First-principles data

1. Ga2Se3 (I41md, no. 109): r2SCAN+rVV10 E above hull 27 meV/atom, crystal binding energy relative to isolated atoms 3.50 eV/atom, mass density 4.56 g/cm^3 [measured: Ga2Se3 (phase not stated): cohesive energy = 3.37 eV per atom (heats of formation)]
2. RbHgInCl4 (P21/m, no. 11): r2SCAN+rVV10 E above hull 122 meV/atom, crystal binding energy relative to isolated atoms 2.77 eV/atom, mass density 4.08 g/cm^3, SOC-corrected formation energy -1.401 eV/atom
3. MnPuF6 (Fm-3m, no. 225): r2SCAN+U E above hull 47 meV/atom, mass density 4.45 g/cm^3
4. K3Tl(SeO3)2 (P-3): r2SCAN meta-GGA E above hull 19 meV/atom, crystal binding energy relative to isolated atoms 3.64 eV/atom, mass density 4.10 g/cm^3, SOC-corrected formation energy -1.398 eV/atom
5. Rb2NaNiF6 (I4/mmm): r2SCAN+U E above hull 0.0 meV/atom
6. Ag2Al2SnS6 (C2/m, no. 12): r2SCAN meta-GGA E above hull 69 meV/atom, crystal binding energy relative to isolated atoms 3.81 eV/atom, mass density 3.98 g/cm^3, SOC-corrected formation energy -0.726 eV/atom
7. TlIn2TiI6 (P1, no. 1): r2SCAN+U+rVV10 E above hull 79 meV/atom, mass density 5.01 g/cm^3, SOC-corrected formation energy -0.627 eV/atom
8. KSrMoCl6 (P-31c): r2SCAN+U+rVV10 E above hull 42 meV/atom, mass density 2.69 g/cm^3
9. Pr(NO3)(OH)2 (P21, no. 4): r2SCAN+rVV10 (remark: 4f levels left out) E above hull 0.0 meV/atom, mass density 4.20 g/cm^3
10. Li2BaBr4 (I-42d, no. 122): r2SCAN+rVV10 E above hull 54 meV/atom, crystal binding energy relative to isolated atoms 3.66 eV/atom, mass density 3.78 g/cm^3
11. Cs5Tl2Br12 (P-1): r2SCAN+rVV10 E above hull 109 meV/atom, crystal binding energy relative to isolated atoms 2.67 eV/atom, mass density 4.23 g/cm^3, SOC-corrected formation energy -1.281 eV/atom
12. Na5Li3Br8 (R-3m, no. 166): r2SCAN meta-GGA E above hull 15 meV/atom, crystal binding energy relative to isolated atoms 3.07 eV/atom, mass density 3.33 g/cm^3
13. Sb(SO4)(OH)·H2O (P21/c, no. 14): r2SCAN+rVV10 E above hull 0.0 meV/atom, crystal binding energy relative to isolated atoms 4.04 eV/atom, mass density 3.62 g/cm^3, SOC-corrected formation energy -1.314 eV/atom
14. FrLaHgS3 (Cmcm): r2SCAN+rVV10 E above hull 0.0 meV/atom, mass density 5.89 g/cm^3, SOC-corrected formation energy -1.552 eV/atom
15. NaTeO2Br (P21/m): r2SCAN meta-GGA E above hull 74 meV/atom, crystal binding energy relative to isolated atoms 3.35 eV/atom, mass density 4.35 g/cm^3, SOC-corrected formation energy -1.271 eV/atom
16. CdMn2SnCl8 (P2/m): r2SCAN+U+rVV10 E above hull 45 meV/atom, mass density 3.52 g/cm^3, SOC-corrected formation energy -1.393 eV/atom